Task: estimate the r2SCAN meta-GGA result for Zr3Ga4 (Cmcm).
Answer: energy above the ground-state hull 45 meV/atom, cohesion energy 4.71 eV/atom, electronic DOS g(E_F) 0.49 per eV per atom, γ_bare 8.05 mJ/(mol K²) and crystallographic density D_x 7.10 g/cc

Task: estimate the r2SCAN meta-GGA result for In3Ag2PdLa3 (P-62m).
Answer: energy above the ground-state hull 29 meV/atom, cohesion energy 3.83 eV/atom, electronic DOS g(E_F) 0.65 per eV per atom, γ_bare 13.77 mJ/(mol K²) and crystallographic density D_x 7.89 g/cc

Task: estimate the PET-MAD, harmonic, on a structure that the potential relaxed and DFT didn't result for Al2PdBaO5 (C2).
Answer: edge ratio ν_high/ν_low of the lowest-lying vibrational band gap predicted by an ML potential (1 for a gapless spectrum) 1.01, zero-point vibrational energy (ZPVE) from a machine-learning interatomic potential 73.6 meV/atom and S_vib (298 K, MLIP) 182.7 J/(mol K)

Q: What does r2SCAN meta-GGA give for a-CoY (atomic ratio Co:Y = 79:21) (remark: a learned potential made the glass)?
A: The vibrational entropy S_vib at room temperature is 4.02 k_B per atom and the zero-point energy is 31.4 meV/atom.

Q: What does r²SCAN+rVV10, quasi-harmonic to first order, at constant pressure, with the electrons' part, if any give for magnesium thioaluminate (MgAl2S4) (I-4)?
A: The C_P (r²SCAN, T = 300 K) is 147.7 J/(mol K).

Q: What does PBEsol+DMFT give for the (110) surface of NbNi (P4/mmm) (3.8 Å film)?
A: The electronic specific heat coefficient is 6.864 mJ/(mol K²).

Task: estimate the r2SCAN meta-GGA result for IrV8Ta3 (R3m).
Answer: energy above the ground-state hull 86 meV/atom, cohesion energy 5.89 eV/atom, electronic DOS g(E_F) 0.70 per eV per atom, γ_bare 19.8 mJ/(mol K²), crystallographic density D_x 10.9 g/cc and energy of formation including the spin-orbit interaction -0.200 eV/atom

Q: What does PBEsol+DMFT give for VHf2S6 (R-3)?
A: The electronic specific heat coefficient is 46.341 mJ/(mol K²).